Computed values

formula, space group, functional, remark, result, expt.
Mg14 O16 Sr1 V1, No. 47, r2SCAN+U, -, highest lattice vibrational frequency 811 cm^-1; highest zone-center longitudinal optical phonon frequency 759 cm^-1; average phonon frequency 364 cm^-1; Debye temperature θD from the average phonon frequency 697 K; widest phononic band gap 0 cm^-1; zero-point energy correction 67.6 meV per atom, -
Be1 Hg1 S2, No. 122, r²SCAN, -, highest lattice vibrational frequency 567 cm^-1; highest zone-center longitudinal optical phonon frequency 567 cm^-1; average phonon frequency 265 cm^-1; Debye temperature θD from the average phonon frequency 508 K; widest phononic band gap 132 cm^-1; zero-point energy correction 49.2 meV per atom, -
Fe1 Ga1 O4 Zn1, No. 74, r2SCAN+U, -, highest lattice vibrational frequency 683 cm^-1; average phonon frequency 360 cm^-1; Debye temperature θD from the average phonon frequency 691 K; widest phononic band gap 0 cm^-1; zero-point energy correction 67.0 meV per atom; isochoric specific heat capacity (298 K) 0.524 J g⁻¹ K⁻¹, -
K2 O3 S1 W1, No. 12, r²SCAN, -, highest lattice vibrational frequency 943 cm^-1; highest zone-center longitudinal optical phonon frequency 943 cm^-1, -
C1 F1 Mg1 O3 Rb1, No. 189, r²SCAN, -, highest lattice vibrational frequency 1582 cm^-1; highest zone-center longitudinal optical phonon frequency 1582 cm^-1; average phonon frequency 454 cm^-1; Debye temperature θD from the average phonon frequency 871 K; widest phononic band gap 295 cm^-1; zero-point energy correction 84.4 meV per atom, -
La2 O5 Pd2, No. 84, r²SCAN, -, highest lattice vibrational frequency 592 cm^-1; highest zone-center longitudinal optical phonon frequency 592 cm^-1; average phonon frequency 303 cm^-1; Debye temperature θD from the average phonon frequency 581 K; widest phononic band gap 28 cm^-1; zero-point energy correction 56.3 meV per atom, -
BaC2O4·2H2O, P21/c, r2SCAN+rVV10, -, highest lattice vibrational frequency 3491 cm^-1; highest zone-center longitudinal optical phonon frequency 3491 cm^-1; average phonon frequency 886 cm^-1; Debye temperature θD from the average phonon frequency 1699 K; widest phononic band gap 1515 cm^-1; zero-point energy correction 164.7 meV per atom, -
Mg1 Mn1 O6 Te1, No. 149, r2SCAN+U, -, highest lattice vibrational frequency 734 cm^-1; highest zone-center longitudinal optical phonon frequency 731 cm^-1; average phonon frequency 425 cm^-1; Debye temperature θD from the average phonon frequency 816 K; widest phononic band gap 53 cm^-1; zero-point energy correction 79.1 meV per atom, -
Ca1 F1 Sb1 Te2, No. 129, r2SCAN+rVV10, "has imaginary modes; may be too low, without LO-TO splitting", highest lattice vibrational frequency 308 cm^-1, -
Ag1 Al2 Cu1 Te4, No. 82, r2SCAN+rVV10, -, highest lattice vibrational frequency 335 cm^-1; highest zone-center longitudinal optical phonon frequency 331 cm^-1; average phonon frequency 152 cm^-1; Debye temperature θD from the average phonon frequency 292 K; widest phononic band gap 117 cm^-1; zero-point energy correction 28.3 meV per atom, -
Al11 La1 O19 Zn1, No. 186, r²SCAN, -, highest lattice vibrational frequency 882 cm^-1; average phonon frequency 474 cm^-1; Debye temperature θD from the average phonon frequency 908 K; widest phononic band gap 12 cm^-1; zero-point energy correction 88.1 meV per atom; isochoric specific heat capacity (298 K) 0.648 J g⁻¹ K⁻¹, -
Ag4Au4In, I4/mmm, r²SCAN, -, highest lattice vibrational frequency 154 cm^-1; average phonon frequency 90 cm^-1; Debye temperature θD from the average phonon frequency 173 K; widest phononic band gap 0 cm^-1; zero-point energy correction 16.8 meV per atom; isochoric specific heat capacity (298 K) 0.165 J g⁻¹ K⁻¹, -
Bi2 Mg2 Zn1, No. 72, r2SCAN+rVV10, -, highest lattice vibrational frequency 233 cm^-1; average phonon frequency 117 cm^-1; Debye temperature θD from the average phonon frequency 224 K; widest phononic band gap 13 cm^-1; zero-point energy correction 21.7 meV per atom; isochoric specific heat capacity (298 K) 0.227 J g⁻¹ K⁻¹, -
FrNiCoF6, Imma, r2SCAN+U, -, highest lattice vibrational frequency 595 cm^-1; highest zone-center longitudinal optical phonon frequency 579 cm^-1; average phonon frequency 249 cm^-1; Debye temperature θD from the average phonon frequency 478 K; widest phononic band gap 10 cm^-1; zero-point energy correction 46.4 meV per atom, -
Sn3O4 (tritin tetroxide), No. 55, r²SCAN, -, highest lattice vibrational frequency 625 cm^-1; average phonon frequency 293 cm^-1; Debye temperature θD from the average phonon frequency 561 K; widest phononic band gap 0 cm^-1; zero-point energy correction 54.4 meV per atom; isochoric specific heat capacity (298 K) 0.341 J g⁻¹ K⁻¹, -
Bi1 Br6 Fr2 Li1, No. 225, r2SCAN+rVV10, -, highest lattice vibrational frequency 243 cm^-1; highest zone-center longitudinal optical phonon frequency 236 cm^-1; average phonon frequency 84 cm^-1; Debye temperature θD from the average phonon frequency 162 K; widest phononic band gap 37 cm^-1; zero-point energy correction 15.7 meV per atom, -
Mn2 O8 V3, No. 12, r2SCAN+U, -, highest lattice vibrational frequency 756 cm^-1; highest zone-center longitudinal optical phonon frequency 756 cm^-1; average phonon frequency 368 cm^-1; Debye temperature θD from the average phonon frequency 705 K; widest phononic band gap 0 cm^-1; zero-point energy correction 68.4 meV per atom, -
YCoO3 (yttrium cobaltite), No. 62, r2SCAN+U, -, highest lattice vibrational frequency 693 cm^-1; highest zone-center longitudinal optical phonon frequency 693 cm^-1; average phonon frequency 383 cm^-1; Debye temperature θD from the average phonon frequency 736 K; widest phononic band gap 46 cm^-1; zero-point energy correction 71.3 meV per atom, -
Nd1 P1 S1, No. 62, r²SCAN, -, highest lattice vibrational frequency 434 cm^-1; average phonon frequency 208 cm^-1; Debye temperature θD from the average phonon frequency 400 K; widest phononic band gap 50 cm^-1; zero-point energy correction 38.8 meV per atom; isochoric specific heat capacity (298 K) 0.328 J g⁻¹ K⁻¹, -
As2 Ca4 Te1, No. 227, r2SCAN+rVV10, -, highest lattice vibrational frequency 262 cm^-1; average phonon frequency 148 cm^-1; Debye temperature θD from the average phonon frequency 285 K; widest phononic band gap 0 cm^-1; zero-point energy correction 27.6 meV per atom; isochoric specific heat capacity (298 K) 0.380 J g⁻¹ K⁻¹, -
Pb6 S5, No. 12, r2SCAN+rVV10, "has imaginary modes; may be too low, without LO-TO splitting", highest lattice vibrational frequency 253 cm^-1, -
Ag1 Ba2 Bi1, No. 225, r2SCAN+rVV10, -, highest lattice vibrational frequency 105 cm^-1; highest zone-center longitudinal optical phonon frequency 101 cm^-1; average phonon frequency 63 cm^-1; Debye temperature θD from the average phonon frequency 121 K; widest phononic band gap 0 cm^-1; zero-point energy correction 11.8 meV per atom, -
Au2 Ba1 Ge1 S2 Se2, No. 5, r2SCAN+rVV10, -, highest lattice vibrational frequency 378 cm^-1; highest zone-center longitudinal optical phonon frequency 378 cm^-1; average phonon frequency 152 cm^-1; Debye temperature θD from the average phonon frequency 292 K; widest phononic band gap 33 cm^-1; zero-point energy correction 28.3 meV per atom, -
B1 Ca1 Ni4, No. 191, r²SCAN, -, highest lattice vibrational frequency 642 cm^-1; average phonon frequency 246 cm^-1; Debye temperature θD from the average phonon frequency 472 K; widest phononic band gap 153 cm^-1; zero-point energy correction 45.7 meV per atom; isochoric specific heat capacity (298 K) 0.456 J g⁻¹ K⁻¹, -
Al1 Mg1 O5 P1, No. 14, r²SCAN, -, highest lattice vibrational frequency 1220 cm^-1; highest zone-center longitudinal optical phonon frequency 1220 cm^-1; average phonon frequency 515 cm^-1; Debye temperature θD from the average phonon frequency 989 K; widest phononic band gap 102 cm^-1; zero-point energy correction 95.8 meV per atom, -
B4 Ga1 Na3 O9, No. 11, r²SCAN, -, highest lattice vibrational frequency 1452 cm^-1; highest zone-center longitudinal optical phonon frequency 1452 cm^-1; average phonon frequency 549 cm^-1; Debye temperature θD from the average phonon frequency 1054 K; widest phononic band gap 77 cm^-1; zero-point energy correction 102.2 meV per atom, -
B6 Fe1 O18 Sr6 Y1, No. 148, r2SCAN+U, -, highest lattice vibrational frequency 1354 cm^-1; highest zone-center longitudinal optical phonon frequency 1345 cm^-1; average phonon frequency 470 cm^-1; Debye temperature θD from the average phonon frequency 901 K; widest phononic band gap 249 cm^-1; zero-point energy correction 87.4 meV per atom, -
NaBC6H3F5, No. 4, r2SCAN+rVV10, -, highest lattice vibrational frequency 2415 cm^-1; highest zone-center longitudinal optical phonon frequency 2415 cm^-1; average phonon frequency 760 cm^-1; Debye temperature θD from the average phonon frequency 1457 K; widest phononic band gap 651 cm^-1; zero-point energy correction 141.3 meV per atom, -
C1 Ni2 Ta4, No. 227, r²SCAN, -, highest lattice vibrational frequency 704 cm^-1; average phonon frequency 228 cm^-1; Debye temperature θD from the average phonon frequency 437 K; widest phononic band gap 377 cm^-1; zero-point energy correction 42.4 meV per atom; isochoric specific heat capacity (298 K) 0.180 J g⁻¹ K⁻¹, -
Br9 Cs3 Ho2, No. 167, r2SCAN+rVV10, -, highest lattice vibrational frequency 211 cm^-1; highest zone-center longitudinal optical phonon frequency 211 cm^-1; average phonon frequency 87 cm^-1; Debye temperature θD from the average phonon frequency 167 K; widest phononic band gap 21 cm^-1; zero-point energy correction 16.2 meV per atom, -
Ga4 Mn1 S8 Zn1, No. 81, r²SCAN, -, highest lattice vibrational frequency 388 cm^-1; highest zone-center longitudinal optical phonon frequency 385 cm^-1; average phonon frequency 226 cm^-1; Debye temperature θD from the average phonon frequency 433 K; widest phononic band gap 36 cm^-1; zero-point energy correction 42.0 meV per atom, -
PbSe (lead selenide), No. 8, r2SCAN+rVV10, -, highest lattice vibrational frequency 174 cm^-1; highest zone-center longitudinal optical phonon frequency 172 cm^-1; average phonon frequency 90 cm^-1; Debye temperature θD from the average phonon frequency 173 K; widest phononic band gap 20 cm^-1; zero-point energy correction 16.7 meV per atom, "PbSe (Fm-3m): Debye temperature = 138 K (200 K, calorimetric); PbSe (phase not stated): zone-centre LO phonon = 16.5 meV (4.2 K, tunnel diode conductance)"